First-principles data

Compound; Space group; Functional; Result
monoclinic AgSe; C2/m; r²SCAN+D4; cell volume V (16 atoms) 378.4 Å³
hexagonal RhGe (rhodium germanide); P6₃mc; DFT-r2SCAN; "cell volume V 81.63 Å³; number of formula units Z 2"
monoclinic (CO₂)(C₃N₃Cl₃); C2/m; r²SCAN+D4; cell volume V (Z = 4) 856.3 Å³
Sn2Ge2SeSTe2; Pm; DFT-PBEsol; "cell volume V 204.8 Å³; number of formula units Z 1"
CuAu-I ordered InGaAs2; P-4m2; SevenNet-0 (machine-learned potential); "cell volume V 106.6 Å³; number of formula units Z 1"
orthorhombic LaAg₂; Imma; DFT-r2SCAN; "cell volume V 293.0 Å³; number of atoms in the cell 12"
hexagonal Rh₃Al₅; P6̄m2; optB86b-vdW; "cell volume V 118.0 Å³; number of atoms in the cell 8"
orthorhombic GeSiC; Imm2; r²SCAN+D3(BJ); cell volume V (12 atoms) 170.0 Å³
tetragonal VMo₂; I4/mmm; SevenNet-0 (machine-learned potential); cell volume V (Z = 2) 90.05 Å³
hexagonal NaSrPtH₃; P6₃/mmc; DFT-HSE06; cell volume V (Z = 2) 180.0 Å³
rhombohedral CrTi₅HfN₇; R3m; DFT-PBEsol; "cell volume V (hexagonal axes) 398.0 Å³; number of formula units Z 3"
Sc2Ti6O; P-3m1; DFT-r2SCAN; "cell volume V (Z = 1) 153.4 Å³; volume per atom 17.04 Å³"
monoclinic FeC₇Br₂; P2/m; r²SCAN+rVV10; "cell volume V (Z = 2) 370.2 Å³; volume per atom 18.51 Å³"
MnPd3Co3Pt; P4mm; DFT-PBEsol; cell volume V (Z = 1) 104.2 Å³
rhombohedral ScTlSe₂; R3̄m; DFT-HSE06; "cell volume V (hexagonal axes) 314.8 Å³; number of formula units Z 3; volume per atom 26.23 Å³"
CoHPO3·H2O; Pc; r²SCAN+U+rVV10; "cell volume V 194.2 Å³; number of formula units Z 2; volume per atom 10.79 Å³"
orthorhombic CsCu₂F₇; Cmmm; DFT-r2SCAN; cell volume V (Z = 4) 572.4 Å³
NiHfF6; R-3; r²SCAN+U; "cell volume V (hexagonal axes, Z = 3) 339.6 Å³; volume per atom 14.15 Å³"
ilmenite-type TiSnO₃; R3̄; MS2; "cell volume V (hexagonal axes) 482.1 Å³; number of formula units Z 6; volume per atom 16.07 Å³"
orthorhombic In₄Al₂B₂Sb₇As; Amm2; DFT-PBEsol; "cell volume V (Z = 2) 902.8 Å³; volume per atom 28.21 Å³"
Ir2Sb3N; P21; DFT-PBEsol; "cell volume V 246.2 Å³; number of formula units Z 2"
tetragonal Sc₄FeIr; P4/mmm; BEEF-vdW; "cell volume V (6 atoms) 117.7 Å³; volume per atom 19.61 Å³"
orthorhombic NaY(CN₂)₂; Pbcn; DFT-r2SCAN; cell volume V (32 atoms) 457.6 Å³
tetragonal La₂AsTe; P4/mmm; AM05; "cell volume V 123.6 Å³; number of atoms in the cell 4"